{"compound": "monoclinic K3Cu2Mn2F12", "space_group": "C2/m", "method": "r²SCAN", "unit-cell volume [Å³]": 522.1, "number of formula units Z": 2}
{"compound": "orthorhombic Co3Cu3Bi2", "space_group": "Amm2", "method": "PET-OMat-S (machine-learned potential)", "unit-cell volume (16 atoms) [Å³]": 250.1}
{"compound": "trigonal Ga5Al3S8", "space_group": "P3m1", "method": "PET-OMat-S+D3(BJ) (machine-learned potential)", "unit-cell volume [Å³]": 340.7, "number of formula units Z": 1}
{"compound": "cubic LuYIr2", "space_group": "Fm-3m", "method": "GGA-PBE", "unit-cell volume (16 atoms) [Å³]": 313.3}
{"compound": "tetragonal Sr3Y2Cu2O5Se2", "space_group": "I4/mmm", "method": "SevenNet-l3i5 (machine-learned potential)", "unit-cell volume [Å³]": 510.1, "number of formula units Z": 2}
{"compound": "trigonal Hf2Sn2O", "space_group": "P-3m1", "method": "r²SCAN", "unit-cell volume (Z = 1) [Å³]": 100.9, "volume per atom [Å³]": 20.18}
{"compound": "tetragonal Ca2LaInSi", "space_group": "I4mm", "method": "r²SCAN", "unit-cell volume (10 atoms) [Å³]": 297.0}
{"compound": "Pt4CoAl5", "space_group": "P4/mmm", "method": "GGA-PBEsol", "unit-cell volume (10 atoms) [Å³]": 137.5}